Simulation summary

rutile-type silicon(IV) oxide by DFT (r2SCAN) => cell volume V 46.74 Å³, number of formula units Z 2, volume per atom 7.790 Å³
monoclinic KBICl3 in P21, monoclinic by DFT (r2SCAN) => cell volume V (12 atoms) 359.9 Å³, volume per atom 29.99 Å³
monoclinic SnGe3HfSiN8 in Pm, monoclinic by DFT-PBE => cell volume V 192.0 Å³, number of atoms in the cell 14
cubic Zn3Mo in Pm-3m, cubic by optB88-vdW => cell volume V 56.33 Å³, number of formula units Z 1
RbSnSb in P63mc by hybrid DFT (HSE06) => cell volume V (Z = 2) 234.4 Å³
monoclinic OsCs2O2F4 in C2/m, monoclinic by DFT (r2SCAN) => cell volume V (Z = 2) 338.7 Å³
zinc-blende ZnS in F-43m by r2SCAN+D3(BJ) => cell volume V (Z = 4) 153.3 Å³, volume per atom 19.16 Å³
YNbSn in P4/nmm by rev-vdW-DF2 => cell volume V 142.0 Å³, number of atoms in the cell 6
monoclinic Sn3HfO8 in C2/m, monoclinic by DFT-PBEsol => cell volume V (Z = 2) 294.4 Å³
tetragonal B2PN in P-4m2, tetragonal by DFT-PBEsol => cell volume V (4 atoms) 34.44 Å³
monoclinic Cu9Ti in C2/m, monoclinic by MACE-MPA-0 (machine-learned potential) => cell volume V (Z = 2) 249.2 Å³, volume per atom 12.46 Å³
orthorhombic Al6Ir2CoNb2Ti in Cmmm, orthorhombic by hybrid DFT (HSE06) => cell volume V (Z = 2) 347.4 Å³